r²SCAN predicts that Cd5HgS3Te3 in Cm (+1.6% biaxial strain in the (001) plane, other dimensions held) has a me* of 0.09 m_e.
r²SCAN gives Sr3Sc4O9 in R3 a me* of 1.80 m_e.
r2SCAN+rVV10 predicts that SnGeO3 in R-3 (remark: doubtful: differences from other cells or methods may come from unequal k-meshes, smearings or other settings) has a me* of 0.88 m_e.
r²SCAN predicts that defect pyrochlore TlTaO3 has a me* of 0.32 m_e.
r2SCAN+rVV10 predicts that LaGdO2Br2 in P4mm has a me* of 46.00 m_e.
r2SCAN+U gives Na2NiF5 in C2/c a me* of 49.00 m_e.
r2SCAN+U+rVV10 gives RbPbCrCl6 in P312 a me* of 15.00 m_e.
r²SCAN predicts that K3Tb2YO6 in C2/m has a me* of 0.68 m_e.
r2SCAN+rVV10 predicts that ordered Cs0.5Rb0.5SnSb in P3m1 has a me* of 0.13 m_e.
r2SCAN+rVV10 predicts that SrCa2CdBr8 in P2/m has a me* of 0.58 m_e.
r²SCAN gives YInWO6 in P42nm a me* of 2.10 m_e.
HLE17 gives RbYIn2Br6 in R3 (remark: doubtful) a me* of 3.28 m_e.
vdW-DF-cx gives KHgN3O6 in R3 a me* of 1.01 m_e.
r2SCAN+rVV10 predicts that Sr3SbAs in Pmmn has a me* of 0.55 m_e.
HSE predicts that K2Ti4O9 in C2/m (+2.4% uniaxial strain along [010]) has a me* of 2.70 m_e.
r2SCAN+D3(BJ) gives C20H8Se2 in P21/c a me* of 5.39 m_e.